DFT results

rhombohedral Tl6SnBr8 [R-3, No. 148]
functional: r2SCAN+rVV10
conventional cell volume (hexagonal axes, Z = 3): 1567 Å³

scheelite-type potassium perrhenate
functional: r2SCAN+rVV10
cell volume: 391.2 Å³
number of atoms in the cell: 24

tetragonal Ba2IrO4 [P4/mmm, No. 123]
functional: r²SCAN
unit-cell volume: 134.1 Å³
number of atoms in the cell: 7

tetragonal HgGeMoBr6 [P4/nmm, No. 129]
functional: r2SCAN+rVV10
conventional cell volume: 596.5 Å³
number of formula units Z: 2